Calculated properties

Compound, Space group, Functional, Result
Zr2Tl2Pb5C, P-3m1, r²SCAN, density 10.70 g/cc; energy relative to competing phases 90 meV/atom; cohesive energy per atom 3.96 eV atom⁻¹; DOS at the Fermi level 0.44 per eV per atom
Ag2MnI4, I-42m, r2SCAN+U, density 4.87 g/cc; energy relative to competing phases 14 meV/atom